Compound; Symmetry; Case; Method; Electronic specific heat coefficient [mJ/(mol K²)]
BiS₂Ti; P6̄m2; [112̄0]–[0001] shear strain: +5.4%; PBEsol+DMFT; 12.772
CGaV₂; P6₃/mmc; -; PBEsol+DMFT; 6.524